Simulation summary

Formula & Space group & Functional & Permittivity at 633 nm (ε1) & Permittivity at 633 nm (ε2) \\
\hline
Y$_{5}$AgGa$_{4}$ & P4/mmm, No. 123 & r2SCAN & -2.9 & 26 \\
Nb$_{4}$InC$_{2}$S & P$\bar{6}$m2, No. 187 & r2SCAN & -1.5 & 17 \\